DFT results

According to full matrix elements in PBEsol, on HSE06's bands, Al3As2LiSi (space group P3m1, No. 156) (carriers: holes) has a hole mobility from full matrix elements of 190 cm²/(V s).